Simulation summary

Ag₂F₈Sr in #97
functional: DFT (r2SCAN)
conduction-band density-of-states effective mass: 7.8 m_e
effective conduction band density of states (300 K): 5.5e+20 cm⁻³
spacing of the two lowest CBs: 0.07 eV
hole mass: 3.9 m_e
mdh*: 4.0 m_e
effective density of states in the valence band at 300 K: 2e+20 cm⁻³

Cr₃O₁₆P₄Sb in #6
functional: r2SCAN+U
conduction-band density-of-states effective mass: 5.7 m_e
effective conduction band density of states (300 K): 3.4e+20 cm⁻³
CB1–CB2 separation within the CBM spin channel: 0.07 eV
energy distance to the bottom of the conduction band of opposite spin: 1.37 eV
hole mass: 4.0 m_e
mdh*: 3.1 m_e